Calculated properties

CsCdCuSe2 (space group Cmme), on the lattice of CsMgCuSe2 by TASK => calculated band gap 2.93 eV
Co4P4SeS3 (space group R3, rhombohedral), (10-10)-plane biaxial strain: +2.4% by GW (G0W0@r2SCAN) => calculated band gap 1.72 eV